First-principles data

Task: estimate the r²SCAN+rVV10 result for the (100) surface of Ca4SnSe5 [I4/m].
Answer: E_surf 0.63 J/m2

Task: estimate the r2SCAN result for a La₃AsN₂(001) slab [#59].
Answer: E_surf 0.71 J/m2

Q: What does r2SCAN give for an Ag₆CoF₁₂(0001) slab [#148] (terminated by 3 F over 3 F and 3 Ag)?
A: The E_surf is 0.22 J/m2.

Task: estimate the r²SCAN+rVV10 result for a Rb₂SbBr₅(213) slab [#107].
Answer: E_surf 0.16 J/m2